Calculated properties

monoclinic AgBi2 (C2/m, monoclinic) by r2SCAN+rVV10 → colour CIELAB (L*) 89, colour CIELAB (a*) 0.00, colour CIELAB (b*) 4, colour CIELAB (C*) 4
Ni3(BO3)2 (Pnnm), on the r2SCAN+D4 structure by HSE06 hybrid DFT (remark: on the structure from r²SCAN+D4) → electronic permittivity 3.62
rhombohedral Co2Pt2Ni3 (R-3m, rhombohedral) by r2SCAN meta-GGA → volume 12.3 Å³ per atom
monoclinic AgSO3F (P21, monoclinic) by r2SCAN shifted to the HSE06 gap → refractive index at long wavelengths 1.63, electronic permittivity 2.66, refractive index at 589 nm 1.65, birefringence at long wavelengths 0.047, birefringence at 589 nm 0.049, Abbe number 64
La3CuAg2 (Cmmm) by r2SCAN meta-GGA → plasma frequency 4.30 eV, rms Fermi velocity 5.27 ×10⁵ m/s, resistivity times mean free path 14.4 ×10⁻¹⁶ Ω m², lowest plasma frequency 3.96 eV, highest plasma frequency 4.48 eV, resistivity times mean free path along best axis 13.2 ×10⁻¹⁶ Ω m²
tetragonal Cu2AuAsS4 (I-42m, tetragonal) by r2SCAN meta-GGA → states at the Fermi level per eV per atom of its element (Cu 3d) 0.008, states at the Fermi level per eV per atom of its element (Au 5d) 0.005, states at the Fermi level per eV per atom of its element (As 4s) 0.001, states at the Fermi level per eV per atom of its element (As 4p) 0.00, states at the Fermi level per eV per atom of its element (S 3p) 0.007
monoclinic NiPd2O3 (C2/c, monoclinic) by r2SCAN+U → net magnetic moment 0.00 μB per atom
orthorhombic CaLaPtAg (Amm2, orthorhombic) by r2SCAN meta-GGA → quadrupole coupling size (La) 22.0 MHz, highest NQR line (La) 4.62 MHz, field gradient Vzz (Ag) 4.41 ×10²¹ V/m², field gradient's asymmetry (Ag) 0.81